Pd4Cu3Ag2 (C2/m)
functional: r²SCAN
energy above hull: 57 meV/atom
cohesive energy: 3.81 eV/atom
states at Fermi level: 0.42 per eV per atom
unenhanced Sommerfeld coefficient: 9.00 mJ/(mol K²)
density: 10.7 g/cm³

Sc$_{3}$Te (P4/mmm, No. 123)
functional: r²SCAN
energy above hull: 113 meV/atom
cohesive energy: 4.17 eV/atom
states at Fermi level: 0.89 per eV per atom
unenhanced Sommerfeld coefficient: 8.40 mJ/(mol K²)
density: 4.66 g/cm³
formation energy with spin-orbit coupling: -0.579 eV/atom

Zr$_{8}$Fe$_{3}$Cu (C222, No. 21)
functional: r²SCAN
energy above hull: 93 meV/atom
cohesive energy: 5.30 eV/atom
states at Fermi level: 1.13 per eV per atom
unenhanced Sommerfeld coefficient: 31.8 mJ/(mol K²)
density: 6.98 g/cm³

BaAgIn$_{2}$Sn (Imm2, No. 44)
functional: r²SCAN
energy above hull: 36 meV/atom
cohesive energy: 3.05 eV/atom
states at Fermi level: 0.28 per eV per atom
unenhanced Sommerfeld coefficient: 3.30 mJ/(mol K²)
density: 6.91 g/cm³
formation energy with spin-orbit coupling: -0.464 eV/atom

Zr2CoRh (Pmn21)
functional: r²SCAN
energy above hull: 80 meV/atom
cohesive energy: 5.90 eV/atom
states at Fermi level: 0.49 per eV per atom
unenhanced Sommerfeld coefficient: 4.56 mJ/(mol K²)
density: 8.27 g/cm³

RhPt$_{3}$Zn (Cmcm, No. 63)
functional: r²SCAN
energy above hull: 26 meV/atom
cohesive energy: 5.06 eV/atom
states at Fermi level: 0.84 per eV per atom
unenhanced Sommerfeld coefficient: 9.95 mJ/(mol K²)
density: 17.17 g/cm³
formation energy with spin-orbit coupling: -0.254 eV/atom

HfZrAgAu (P4mm)
functional: r²SCAN
energy above hull: 0.0 meV/atom
cohesive energy: 4.95 eV/atom
states at Fermi level: 0.51 per eV per atom
unenhanced Sommerfeld coefficient: 4.84 mJ/(mol K²)
density: 12.16 g/cm³
formation energy with spin-orbit coupling: -0.377 eV/atom

Zr$_{2}$FeRu (P4/mmm, No. 123)
functional: r²SCAN
energy above hull: 60 meV/atom
cohesive energy: 5.96 eV/atom
states at Fermi level: 0.36 per eV per atom
unenhanced Sommerfeld coefficient: 3.44 mJ/(mol K²)
density: 8.40 g/cm³

ScHfNi$_{2}$Sn$_{2}$ (P3m1, No. 156)
functional: r²SCAN
energy above hull: 72 meV/atom
cohesive energy: 4.96 eV/atom
states at Fermi level: 0.65 per eV per atom
unenhanced Sommerfeld coefficient: 9.18 mJ/(mol K²)
density: 8.81 g/cm³
formation energy with spin-orbit coupling: -0.592 eV/atom

RbInSn (P4/nmm)
functional: r²SCAN
energy above hull: 14 meV/atom
cohesive energy: 2.45 eV/atom
states at Fermi level: 0.24 per eV per atom
unenhanced Sommerfeld coefficient: 1.65 mJ/(mol K²)
density: 4.89 g/cm³
formation energy with spin-orbit coupling: -0.313 eV/atom

Sr3RhTi2O9 (P4/mmm)
functional: r²SCAN
energy above hull: 20 meV/atom
cohesive energy: 5.96 eV/atom
states at Fermi level: 0.14 per eV per atom
unenhanced Sommerfeld coefficient: 4.8 mJ/(mol K²)
density: 5.59 g/cm³

trititanium aluminide (Ti3Al) (Pmmn, No. 59)
functional: r²SCAN
energy above hull: 13 meV/atom
cohesive energy: 4.69 eV/atom
states at Fermi level: 0.77 per eV per atom
unenhanced Sommerfeld coefficient: 7.24 mJ/(mol K²)
density: 4.24 g/cm³
measured: Ti3Al (P63/mmc): density = 4.2 g/cm³